Calculated properties

GGA-PBEsol predicts that Sn2Ge5Si (P3m1) has a unit cell volume of 202.5 Å³ and a number of formula units Z of 1.
r²SCAN gives RhPt2Zn4 (I4/mmm) a unit cell volume (Z = 2) of 213.3 Å³ and a volume per atom of 15.24 Å³.
r²SCAN gives Zr4C3Cl2 (P-3m1) a unit cell volume of 147.1 Å³ and a number of atoms in the cell of 9.
r²SCAN predicts that Cd2GeSe4 (Fmm2) has a unit cell volume (Z = 4) of 805.8 Å³.
PBEsol+D3 gives In2Al3P2As3 (R3m) a unit cell volume (hexagonal axes, 30 atoms) of 716.0 Å³.
r²SCAN+D4 predicts that CuBiS2 (Fdd2) has a unit cell volume of 697.4 Å³ and a number of formula units Z of 8.
GGA-PBEsol gives PbSi3C4 (P3m1) a unit cell volume of 96.58 Å³, a number of formula units Z of 1 and a volume per atom of 12.07 Å³.
r²SCAN+SOC predicts that Ta2V2CN (P-3m1) has a unit cell volume (Z = 1) of 73.11 Å³.
GGA-PBEsol predicts that TaVSe5 (I4mm) has a unit cell volume of 507.8 Å³ and a number of atoms in the cell of 14.
GGA-PBEsol predicts that ZrGe2O6 (P-31m) has a unit cell volume (9 atoms) of 94.37 Å³.
PBE+D3(BJ) predicts that AgBiNF (P3m1) has a unit cell volume of 73.24 Å³, a number of formula units Z of 1 and a volume per atom of 18.31 Å³.
PET-OMat-S (machine-learned potential) gives GaAl2P3 (Imm2) a unit cell volume (12 atoms) of 250.6 Å³ and a volume per atom of 20.88 Å³.
r²SCAN predicts that Zn2LaSi2 (P4/mmm) has a unit cell volume (Z = 1) of 93.57 Å³.
MACE-MPA-0 (machine-learned potential) predicts that ZrPd5 (Cmmm) has a unit cell volume (Z = 2) of 194.9 Å³.
r²SCAN predicts that GdPaO4 (R-3m) has a unit cell volume (hexagonal axes, 18 atoms) of 238.9 Å³.
r²SCAN+U predicts that CoMn2F6 (Pnnm) has a unit cell volume of 228.6 Å³, a number of formula units Z of 2 and a volume per atom of 12.70 Å³.
SevenNet-l3i5+D3(BJ) (machine-learned potential) predicts that AlB5N6 (P-6m2) has a unit cell volume of 133.1 Å³ and a number of atoms in the cell of 12.
MACE-MPA-0 (machine-learned potential) gives Ru2CoPt4Ge2Si2 (P3m1) a unit cell volume (Z = 1) of 168.4 Å³ and a volume per atom of 15.31 Å³.
r²SCAN gives MoGaGe (Fdd2) a unit cell volume of 361.2 Å³ and a number of formula units Z of 8.
GFN1-xTB (tight binding) predicts that Ge5Si (P-62m) has a unit cell volume of 286.8 Å³ and a number of formula units Z of 2.
GGA-PBE predicts that LiN3 (C2/m) has a unit cell volume of 91.28 Å³ and a number of formula units Z of 2.
r²SCAN+rVV10 predicts that C14H10N4O6Zn (P-1) has a unit cell volume (35 atoms) of 355.9 Å³ and a volume per atom of 10.17 Å³.
MACE-MPA-0 (machine-learned potential) gives Co4CuNiAl2 (Cmmm) a unit cell volume of 184.1 Å³, a number of formula units Z of 2 and a volume per atom of 11.51 Å³.
HSE gives AuBe5-type HfNi5 a unit cell volume (Z = 4) of 296.4 Å³ and a volume per atom of 12.35 Å³.